Calculations on Tl₃KRb₄I₈ (space group R-3m, No. 166) with r2SCAN+rVV10 yield an EFG V_zz (K) of 0.23 ×10²¹ V/m², an EFG asymmetry parameter η at the K site of 0.00, an abs(C_Q) for K of 0.341 MHz, a highest zero-field quadrupole resonance frequency of the K nuclei of 0.171 MHz, an EFG V_zz (Tl) of 1.03 ×10²¹ V/m² and an EFG asymmetry parameter η at the Tl site of 0.15. Calculations on ZrYLa₁₄ (space group P4/mmm, No. 123) with r²SCAN yield an EFG V_zz (Zr) of -1.77 ×10²¹ V/m², an EFG asymmetry parameter η at the Zr site of 0.00, an abs(C_Q) for Zr of 7.55 MHz and a highest zero-field quadrupole resonance frequency of the Zr nuclei of 2.27 MHz.